[r2SCAN+rVV10] C12H13ClO (Cc): magnitude of CQ(Cl) = 68.8 MHz, highest pure quadrupole resonance frequency of chlorine = 34.5 MHz